Calculated properties

[DFT (r2SCAN)] SrAg₆F₈ [R3̄]: largest ω_LO among the polar modes = 364 cm⁻¹
[DFT (r2SCAN)] Sc3Ni20B6 [Fm-3m], neutral Ni vacancy, site 48h at 0 0.17 0.17, Ni-rich: ΔE_f without atomic relaxation = 1.64 eV, net moment change = 0.0 μB